crystal  space group  case  method  remark  result
vanadium monoxide (VO)  R-3m  initial structure: C2/m  r2SCAN+SOC  -  near-Fermi-level density of states (DOS, window half-width ≈ 0.4 eV) 0.646 states/eV per atom; relative energy vs. the R-3m polymorph 0.06 meV/atom
ZnLaSr4  P4/mmm  -  DFT (LDA)  -  near-Fermi-level density of states (DOS, window half-width ≈ 0.4 eV) 1.354 states/eV per atom
Fe13Si3  Pm-3m  point defect C_i^{0}, periodic cell with 32 atoms  SOGGA  -  near-Fermi-level density of states (DOS, window half-width ≈ 0.4 eV) 0.844 states/eV per atom; spin polarization around the Fermi energy 10.49 %; total spin moment per cell 44.99 μ_B; highest spin magnetic moment among all atomic sites 2.499 μ_B
MgMoFe4  F-43m  neutral H interstitial, 24-atom cell  DFT-r2SCAN  doubtful  near-Fermi-level density of states (DOS, window half-width ≈ 0.4 eV) 0.642 states/eV per atom; spin polarization around the Fermi energy 21.29 %; total spin moment per cell 32.05 μ_B; highest spin magnetic moment among all atomic sites 2.577 μ_B
BaSrPdAg3Ga4  I212121  -  r2SCAN+SOC  -  near-Fermi-level density of states (DOS, window half-width ≈ 0.4 eV) 0.505 states/eV per atom
GaAlZn2Y  P4/nmm  periodic 1/1 multilayer  DFT-PBEsol  -  near-Fermi-level density of states (DOS, window half-width ≈ 0.4 eV) 0.266 states/eV per atom
WMoN2  P-6m2  periodic 2/2 multilayer  DFT-PBEsol  -  near-Fermi-level density of states (DOS, window half-width ≈ 0.4 eV) 0.528 states/eV per atom
PdCoIr2Si2  P3m1  -1% biaxial strain parallel to (0001)  SOGGA  -  near-Fermi-level density of states (DOS, window half-width ≈ 0.4 eV) 0.634 states/eV per atom; spin polarization around the Fermi energy -25.10 %; highest spin magnetic moment among all atomic sites 1.065 μ_B; total energy per atom referenced to zero strain 3.604 meV/atom; avg. in-plane stress (+ = tension) -4.438 GPa
A15 Ta3Ge  Pm-3n  -  DFT-r2SCAN  -  near-Fermi-level density of states (DOS, window half-width ≈ 0.4 eV) 0.880 states/eV per atom
Ni3CoSi8  Pm-3m  -  SCAN  -  near-Fermi-level density of states (DOS, window half-width ≈ 0.4 eV) 0.150 states/eV per atom
In2ZnZr3  P4/mmm  point defect O_i^{0}, periodic cell with 24 atoms  DFT-PBEsol  -  near-Fermi-level density of states (DOS, window half-width ≈ 0.4 eV) 0.658 states/eV per atom
W3TaS5Se3  Pm  point defect v_S^{0} (site 5 of 5), periodic cell with 24 atoms  GFN1-xTB (tight binding)  doubtful: the average over energy may be far from the value at the Fermi level itself, and can even change the other way  near-Fermi-level density of states (DOS, window half-width ≈ 0.4 eV) 0.104 states/eV per atom
Zn6La4MgCa  I4/mmm  -  vdW-DF3-opt2  -  near-Fermi-level density of states (DOS, window half-width ≈ 0.4 eV) 0.818 states/eV per atom
ZnPdPtSc  I-4m2  -  DFT-r2SCAN  -  near-Fermi-level density of states (DOS, window half-width ≈ 0.4 eV) 0.377 states/eV per atom
Ga7Cu2Sr3  C2/m  -  BEEF-vdW  -  near-Fermi-level density of states (DOS, window half-width ≈ 0.4 eV) 0.404 states/eV per atom
MoCo5Si4  P4/mmm  -  DFT-r2SCAN  -  near-Fermi-level density of states (DOS, window half-width ≈ 0.4 eV) 0.320 states/eV per atom; spin polarization around the Fermi energy 30.55 %; highest spin magnetic moment among all atomic sites 0.913 μ_B